Calculated properties

Ba6Y2PtRu3O18 (P3m1) by HSE06 -> calculated band gap 1.23 eV
HfCdN2 (#141), constrained to the MgHfN2 lattice by r²SCAN -> calculated band gap 0.89 eV
C4H6I2N2Zn (#63), 1 GPa by mBEEF -> calculated band gap 4.25 eV
AuBe2Ag3Si2Se8 (#81) by HSE06 -> calculated band gap 2.16 eV
Ga5Co (#140) by r²SCAN -> calculated band gap 0.00 eV
AgBSe2 (I-42d) by r²SCAN -> calculated band gap 2.13 eV
MoGa8In7Ag16Te16Se16 (#3) by HSE06 -> calculated band gap 0.61 eV
Al3AgNiPtZr3 (#174) by LDA -> calculated band gap 0.00 eV
AgLa3GeSe7 (#173) by HSE06 -> calculated band gap 2.25 eV
BaEuCN2Br2 (#8) by HSE06 -> calculated band gap 3.11 eV
ScSr2O3H (#107) by DD-r²SCANH -> calculated band gap 6.66 eV
RbTlTcBr6 (C2/c) by HSE06 -> calculated band gap 2.46 eV
Al2ScInSb4 (#82) by LDA -> calculated band gap 0.81 eV
NpBiTe (#129) by HSE06 -> calculated band gap 0.00 eV
Sn4S3Te (Amm2), +1.6% biaxial strain in the (100) plane, other dimensions held by mBJ -> calculated band gap 0.29 eV
Mg5LaSb9Se9S11 (#8) by HSE06 -> calculated band gap 1.93 eV